Simulation summary

We ran r2SCAN meta-GGA on Mn3Ni2Ga [Pmmm] and found that its volumetric mass density is 7.49 g cm⁻³, its energy above the convex hull of competing phases is 26 meV per atom, its atomization energy per atom is 3.90 eV/atom and its DOS(E$_F$) is 0.47 per eV per atom.
When Sm3Pt4Al4 [Immm] is calculated with DFT (PBE), the volumetric mass density is 10.23 g cm⁻³, the energy above the convex hull of competing phases is -14 meV per atom and the DOS(E$_F$) is 0.54 per eV per atom.
We ran r2SCAN meta-GGA on U$_2$TaC$_3$ [P-3m1, trigonal] and found that its volumetric mass density is 14.17 g cm⁻³, its energy above the convex hull of competing phases is 38 meV per atom, its atomization energy per atom is 7.40 eV/atom and its DOS(E$_F$) is 0.66 per eV per atom.
When Cr$_2$TaWO$_8$ [Imm2, orthorhombic] is calculated with r2SCAN meta-GGA, the volumetric mass density is 7.68 g cm⁻³ and the atomization energy per atom is 6.35 eV/atom.
We ran DFT (PBEsol) on CsLaZr$_2$O$_6$ [Pmc2$_1$, orthorhombic] and found that its volumetric mass density is 6.39 g cm⁻³.
When La$_2$Cu$_2$Ag [P4/mbm, tetragonal] is calculated with DFT (PBE), the volumetric mass density is 7.18 g cm⁻³, the energy above the convex hull of competing phases is 23 meV per atom, the atomization energy per atom is 3.82 eV/atom and the DOS(E$_F$) is 0.82 per eV per atom.
We ran r2SCAN meta-GGA on HgPd$_2$F$_6$ [P2$_1$/m, monoclinic] and found that its volumetric mass density is 6.33 g cm⁻³, its energy above the convex hull of competing phases is 45 meV per atom and its atomization energy per atom is 2.98 eV/atom.
We ran r2SCAN meta-GGA on clinocervantite (antimony tetroxide) and found that its volumetric mass density is 6.59 g cm⁻³, its energy above the convex hull of competing phases is -86 meV per atom and its atomization energy per atom is 4.20 eV/atom. In the lab, SbO2 (cervantite, Pna21) shows a density of 6.64 g/cm³ (synthetic). In the lab, SbO2 (phase not stated) shows a cohesive energy of 4.1853 eV per atom (0 K).
When Ta$_3$Nb$_3$Sn$_2$ [R32, rhombohedral] is calculated with DFT (PBE), the volumetric mass density is 11.68 g cm⁻³, the energy above the convex hull of competing phases is 1 meV per atom, the atomization energy per atom is 6.57 eV/atom and the DOS(E$_F$) is 1.60 per eV per atom.
We ran r2SCAN+rVV10 on Na$_2$FePo$_2$ [Ibam, orthorhombic] and found that its volumetric mass density is 5.85 g cm⁻³, its energy above the convex hull of competing phases is 85 meV per atom and its atomization energy per atom is 2.91 eV/atom.
We ran r2SCAN+U on LiFeO$_3$ [R3c, rhombohedral] and found that its volumetric mass density is 4.19 g cm⁻³ and its energy above the convex hull of competing phases is 237 meV per atom.
When Y$_2$O$_2$(C$_2$O$_4$) [C2/m, monoclinic] is calculated with r2SCAN meta-GGA, the volumetric mass density is 4.12 g cm⁻³, the energy above the convex hull of competing phases is 141 meV per atom and the atomization energy per atom is 6.62 eV/atom.